First-principles data

KNiO9P3 (space group No. 146)
functional: hybrid DFT (HSE06)
calculated minimum direct band gap: 6.21 eV

MnO9Se3 (space group No. 9)
functional: hybrid DFT (HSE06)
calculated minimum direct band gap: 3.24 eV

strontium manganese niobium oxide (Sr2MnNbO6) (space group No. 62)
functional: r2SCAN+U
calculated minimum direct band gap: 1.59 eV

calcium cerium fluoride (CaCeF6) (space group No. 225)
functional: hybrid DFT (HSE06)
calculated minimum direct band gap: 5.54 eV
calculated energy gap including spin-orbit interaction: 5.39 eV
calculated minimum direct band gap with spin-orbit coupling: 5.39 eV

Y2Ag7O2Br7Cl2 (space group I4/mmm)
functional: DFT (r2SCAN)
calculated minimum direct band gap: 2.94 eV

sodium cadmium zinc oxide (Na2CdZn2O4) (space group No. 12)
functional: hybrid DFT (HSE06)
calculated minimum direct band gap: 2.46 eV
calculated energy gap including spin-orbit interaction: 2.39 eV

K2PuBr4Cl2 (space group C2/m)
functional: r2SCAN+rVV10
calculated minimum direct band gap: 1.12 eV
calculated energy gap including spin-orbit interaction: 1.08 eV

TiF4 (titanium tetrafluoride) (space group No. 14)
functional: hybrid DFT (HSE06)
calculated minimum direct band gap: 6.85 eV
calculated energy gap including spin-orbit interaction: 6.84 eV